Calculated properties

According to r2SCAN, Ba4Rh3NbO12 in R-3m has a colour CIELAB (L*) of 51, a colour CIELAB (a*) of -1, a colour CIELAB (b*) of -6 and a colour CIELAB (C*) of 6.

According to MS-PBEl, SiGeS4 in P21 (remark: doubtful: it includes the strain energy of another functional's geometry) has a formation energy of -0.5 eV per atom.

At the r2SCAN with HSE06 band edges level, a vacancy on the aluminum sublattice in CuAlGeS4 in I-4 (optimal growth conditions for forming the defect) shows a formation energy with Fermi level at valence band top (charge -1) of 3.77 eV, a formation energy with Fermi level at valence band top (charge -2) of 5.32 eV and a formation energy with Fermi level at valence band top (charge -3) of 7.07 eV.

According to PET-MAD-S 1.6 (machine-learned potential), Si3GeC6 in Cm ((100) in-plane biaxial strain of -0.75%) has a lowest optical phonon at the zone centre (negative if imaginary) of 183.5 cm⁻¹.

According to r2SCAN+rVV10 shifted to the HSE06 gap, MnN2Cl2 in C2/m has a refractive index at 589 nm (at 40° from c) of 1.63, a refractive index at 589 nm (along b) of 1.65 and a refractive index at 589 nm (at 33° from a) of 1.71.

At the r2SCAN with spin–orbit coupling level, SiO2 in C2/m shows a valence spin splitting of 0.00 meV, a valence spin splitting coefficient α of 0.00 eV Å, a conduction spin splitting of 0.00 meV and a conduction spin splitting coefficient α of 0.00 eV Å.

According to vdW-DF-C09, the (100) face of IrCuZnGa in I-4m2 (t_film = 7.6 Å) has a work function of 4.4 eV.

At the r2SCAN with HSE06 band edges level, a substitutional silver impurity at the zinc site in wurtzite ZnO in P6_3mc (remark: further charges may be stable) shows a unpaired electrons (charge 0) of 1 and a unpaired electrons (charge -1) of 0.00.

According to r2SCAN+rVV10, PtP2O6F2 in P-3 has a cohesive energy with spin-orbit coupling of 4.88 eV/atom.

At the PBEsol level, Pb2SiS4 in P21/m shows a formation energy of -0.6 eV per atom.

At the r2SCAN with spin–orbit coupling level, holes in cation-ordered rocksalt Li3NbO4 (remark: The holes are so heavy that they may hop rather than move in bands, which the calculation assumes) shows a Seebeck coefficient at 300 K (doping 1e+18 per cm³) of 828 μV/K, a Seebeck coefficient at 300 K (doping 1e+19 per cm³) of 630 μV/K, a Seebeck coefficient at 300 K (doping 1e+20 per cm³) of 432 μV/K and a Seebeck coefficient at 300 K (doping 1e+21 per cm³) of 238 μV/K.

At the r2SCAN+rVV10 shifted to the HSE06 gap level, UI2Br2 in C2/c shows a refractive index at 589 nm (at 30° from a) of 2.19, a refractive index at 589 nm (along b) of 2.41 and a refractive index at 589 nm (at 29° from c) of 2.52.